Calculated properties

trigonal Cs2SnAs2S6 in P-3m1, #164 | r2SCAN+rVV10 | principal component of the electric field gradient at the cesium site -0.94 ×10²¹ V/m² | η of the EFG at Cs 0.00 | unsigned quadrupole coupling constant (QCC) of Cs 0.078 MHz | highest-frequency Cs NQR line 0.017 MHz | principal component of the electric field gradient at the tin site -1.62 ×10²¹ V/m² | η of the EFG at Sn 0.00
Nb6MnRh in Pm-3 | r2SCAN | principal component of the electric field gradient at the niobium site 10.9 ×10²¹ V/m² | η of the EFG at Nb 0.13 | unsigned quadrupole coupling constant (QCC) of Nb 84.2 MHz | highest-frequency Nb NQR line 14.0 MHz | principal component of the electric field gradient at the manganese site 0.00 ×10²¹ V/m² | principal component of the electric field gradient at the rhodium site 0.00 ×10²¹ V/m²
tetragonal V5Mo2Rh in I4/mmm, #139 | r2SCAN | principal component of the electric field gradient at the molybdenum site 8.92 ×10²¹ V/m² | η of the EFG at Mo 0.05 | unsigned quadrupole coupling constant (QCC) of Mo 4.74 MHz | highest-frequency Mo NQR line 1.42 MHz
tetragonal CsAuBrCl2 in I4/mmm, #139 | r2SCAN+rVV10 | principal component of the electric field gradient at the cesium site 1.50 ×10²¹ V/m² | η of the EFG at Cs 0.00 | unsigned quadrupole coupling constant (QCC) of Cs 0.124 MHz | highest-frequency Cs NQR line 0.027 MHz | principal component of the electric field gradient at the bromine site 39.3 ×10²¹ V/m² | η of the EFG at Br 0.00
Cu3TiCl2F6 in P-1 | r2SCAN+U | principal component of the electric field gradient at the titanium site -7.18 ×10²¹ V/m² | η of the EFG at Ti 0.08 | unsigned quadrupole coupling constant (QCC) of Ti 42.9 MHz | highest-frequency Ti NQR line 9.18 MHz | principal component of the electric field gradient at the chlorine site -9.57 ×10²¹ V/m² | η of the EFG at Cl 0.92
trigonal CaScNi2Ge2 in P-3m1, #164 | r2SCAN | principal component of the electric field gradient at the germanium site 12.7 ×10²¹ V/m² | η of the EFG at Ge 0.00 | unsigned quadrupole coupling constant (QCC) of Ge 60.4 MHz | highest-frequency Ge NQR line 10.1 MHz
orthorhombic LiNiU2S5 in Cmc21, #36 | r2SCAN | principal component of the electric field gradient at the lithium site -0.04 ×10²¹ V/m² | principal component of the electric field gradient at the nickel site 5.46 ×10²¹ V/m² | η of the EFG at Ni 0.56 | unsigned quadrupole coupling constant (QCC) of Ni 21.4 MHz | highest-frequency Ni NQR line 11.2 MHz
orthorhombic NiRhAs in Pnma, #62 | r2SCAN | principal component of the electric field gradient at the arsenic site -2.75 ×10²¹ V/m² | η of the EFG at As 0.40 | unsigned quadrupole coupling constant (QCC) of As 20.6 MHz | highest-frequency As NQR line 10.6 MHz
triclinic CrTa2F12 in P-1, #2 | r2SCAN+U+rVV10 | principal component of the electric field gradient at the chromium site -7.70 ×10²¹ V/m² | η of the EFG at Cr 0.07 | unsigned quadrupole coupling constant (QCC) of Cr 27.9 MHz | highest-frequency Cr NQR line 14.0 MHz | principal component of the electric field gradient at the tantalum site -11.9 ×10²¹ V/m² | η of the EFG at Ta 0.41
monoclinic manganese hexafluorozirconate in C2/m, #12 | r2SCAN+U+rVV10 | principal component of the electric field gradient at the manganese site 4.02 ×10²¹ V/m² | η of the EFG at Mn 0.31 | unsigned quadrupole coupling constant (QCC) of Mn 32.1 MHz | highest-frequency Mn NQR line 9.46 MHz | principal component of the electric field gradient at the zirconium site 9.11 ×10²¹ V/m² | η of the EFG at Zr 0.84
orthorhombic Ca11GaP9 in Iba2, #45 | r2SCAN | principal component of the electric field gradient at the gallium site -2.60 ×10²¹ V/m² | η of the EFG at Ga 0.84 | unsigned quadrupole coupling constant (QCC) of Ga 10.7 MHz | highest-frequency Ga NQR line 5.97 MHz
monoclinic C6H5NO2S3 in P21/c, #14 | r2SCAN+rVV10 | principal component of the electric field gradient at the nitrogen site -7.66 ×10²¹ V/m² | η of the EFG at N 0.17 | unsigned quadrupole coupling constant (QCC) of N 3.79 MHz | highest-frequency N NQR line 3.00 MHz
orthorhombic LaAg2SbSe4 in Imma, #74 | r2SCAN+rVV10 | principal component of the electric field gradient at the lanthanum site -2.46 ×10²¹ V/m² | η of the EFG at La 0.48 | unsigned quadrupole coupling constant (QCC) of La 12.3 MHz | highest-frequency La NQR line 2.57 MHz | principal component of the electric field gradient at the antimony site -1.70 ×10²¹ V/m² | η of the EFG at Sb 0.13
RbBiCuCl6 in C2 | r2SCAN+U+rVV10 | principal component of the electric field gradient at the rubidium site -1.68 ×10²¹ V/m² | η of the EFG at Rb 0.17 | unsigned quadrupole coupling constant (QCC) of Rb 5.42 MHz | highest-frequency Rb NQR line 2.72 MHz | principal component of the electric field gradient at the bismuth site 15.6 ×10²¹ V/m² | η of the EFG at Bi 0.63
orthorhombic CuInZrSe3 in Cmcm, #63 | r2SCAN | principal component of the electric field gradient at the copper site 0.82 ×10²¹ V/m² | η of the EFG at Cu 0.27 | unsigned quadrupole coupling constant (QCC) of Cu 4.36 MHz | highest-frequency Cu NQR line 2.20 MHz | principal component of the electric field gradient at the indium site 1.28 ×10²¹ V/m² | η of the EFG at In 0.94
triclinic C15H13Cl3N3NdO in P-1, #2 | r2SCAN+rVV10 | principal component of the electric field gradient at the oxygen site -14.0 ×10²¹ V/m² | η of the EFG at O 0.73 | unsigned quadrupole coupling constant (QCC) of O 8.67 MHz | highest-frequency O NQR line 2.40 MHz
tetragonal Ru2GaGe in P4/mmm, #123 | r2SCAN | principal component of the electric field gradient at the ruthenium site -0.18 ×10²¹ V/m² | η of the EFG at Ru 0.00 | unsigned quadrupole coupling constant (QCC) of Ru 1.98 MHz | highest-frequency Ru NQR line 0.595 MHz | principal component of the electric field gradient at the gallium site 0.96 ×10²¹ V/m² | η of the EFG at Ga 0.00
monoclinic Rb3Mg2NpS6 in C2/m, #12 | r2SCAN+rVV10 | principal component of the electric field gradient at the magnesium site 0.22 ×10²¹ V/m² | η of the EFG at Mg 0.43 | unsigned quadrupole coupling constant (QCC) of Mg 1.08 MHz | highest-frequency Mg NQR line 0.313 MHz
monoclinic Hf2NbZn2 in C2/m, #12 | r2SCAN | principal component of the electric field gradient at the hafnium site -11.4 ×10²¹ V/m² | η of the EFG at Hf 0.40 | unsigned quadrupole coupling constant (QCC) of Hf 930 MHz | highest-frequency Hf NQR line 196 MHz | principal component of the electric field gradient at the niobium site -11.2 ×10²¹ V/m² | η of the EFG at Nb 0.14
CaAu3Ga3 in P21/m | r2SCAN | principal component of the electric field gradient at the calcium site 1.70 ×10²¹ V/m² | η of the EFG at Ca 0.57 | unsigned quadrupole coupling constant (QCC) of Ca 1.68 MHz | highest-frequency Ca NQR line 0.348 MHz
trigonal TlAcTeO6 in P-31c, #163 | r2SCAN | principal component of the electric field gradient at the thallium site 15.7 ×10²¹ V/m² | η of the EFG at Tl 0.00 | principal component of the electric field gradient at the actinium site -11.4 ×10²¹ V/m² | η of the EFG at Ac 0.00 | principal component of the electric field gradient at the tellurium site 1.33 ×10²¹ V/m² | η of the EFG at Te 0.00
tetragonal MgRhGe in I4/mmm, #139 | r2SCAN | principal component of the electric field gradient at the germanium site -4.24 ×10²¹ V/m² | η of the EFG at Ge 0.00 | unsigned quadrupole coupling constant (QCC) of Ge 20.1 MHz | highest-frequency Ge NQR line 3.35 MHz
orthorhombic NiRh5Zn6 in Immm, #71 | r2SCAN | principal component of the electric field gradient at the nickel site 0.60 ×10²¹ V/m² | η of the EFG at Ni 0.71 | unsigned quadrupole coupling constant (QCC) of Ni 2.35 MHz | highest-frequency Ni NQR line 1.27 MHz
monoclinic BaAgCrSe3 in P21/m, #11 | r2SCAN | principal component of the electric field gradient at the chromium site -1.31 ×10²¹ V/m² | η of the EFG at Cr 0.49 | unsigned quadrupole coupling constant (QCC) of Cr 4.76 MHz | highest-frequency Cr NQR line 2.47 MHz
tetragonal TiVN2 in P4/mmm, #123 | r2SCAN | principal component of the electric field gradient at the titanium site 0.56 ×10²¹ V/m² | η of the EFG at Ti 0.44 | unsigned quadrupole coupling constant (QCC) of Ti 3.33 MHz | highest-frequency Ti NQR line 0.699 MHz | principal component of the electric field gradient at the vanadium site 0.67 ×10²¹ V/m² | η of the EFG at V 0.99
monoclinic AgSe in C2/c, #15 | r2SCAN | principal component of the electric field gradient at the silver site -8.22 ×10²¹ V/m² | η of the EFG at Ag 0.82 | principal component of the electric field gradient at the selenium site 12.3 ×10²¹ V/m² | η of the EFG at Se 0.18
rhombohedral Sc2SnS in R-3m, #166 | r2SCAN | principal component of the electric field gradient at the sulfur site 0.15 ×10²¹ V/m² | η of the EFG at S 0.00 | unsigned quadrupole coupling constant (QCC) of S 0.247 MHz | highest-frequency S NQR line 0.124 MHz
rhombohedral La2YPt9 in R-3m, #166 | r2SCAN | principal component of the electric field gradient at the yttrium site 11.4 ×10²¹ V/m² | η of the EFG at Y 0.00
CaNi4GeP2 in P4/mmm | r2SCAN | principal component of the electric field gradient at the phosphorus site 6.39 ×10²¹ V/m² | η of the EFG at P 0.00
tetragonal ScRhIrSi2 in I-4m2, #119 | r2SCAN | principal component of the electric field gradient at the silicon site 0.60 ×10²¹ V/m²
monoclinic Cs2TlTeSe in P21/m, #11 | r2SCAN+rVV10 | principal component of the electric field gradient at the thallium site -29.5 ×10²¹ V/m² | η of the EFG at Tl 0.60 | principal component of the electric field gradient at the tellurium site 42.8 ×10²¹ V/m² | η of the EFG at Te 0.59 | principal component of the electric field gradient at the selenium site 26.1 ×10²¹ V/m² | η of the EFG at Se 0.11
tetragonal CoNi2 in I41/amd, #141 | r2SCAN | principal component of the electric field gradient at the cobalt site -2.79 ×10²¹ V/m² | η of the EFG at Co 0.69 | unsigned quadrupole coupling constant (QCC) of Co 28.3 MHz | highest-frequency Co NQR line 5.76 MHz